First-principles data

At the r2SCAN+rVV10, with independent particles level, Sb5Se (Imm2) shows a thin-film extinction coefficient (k) at λ = 365 nm of 3.24 and a film refractive index at 365 nm of 0.98.
At the r2SCAN with the gap of HSE06, with independent particles level, ThPdSn (F-43m) shows a thin-film extinction coefficient (k) at λ = 365 nm of 2.08 and a film refractive index at 365 nm of 3.06.
At the r2SCAN, with independent particles level, TaAsP (C2/m) shows a thin-film extinction coefficient (k) at λ = 365 nm of 2.42 and a film refractive index at 365 nm of 3.95.
According to r2SCAN with the gap of HSE06, with independent particles, AlN (F-43m) has a thin-film extinction coefficient (k) at λ = 365 nm of 0.00 and a film refractive index at 365 nm of 2.10.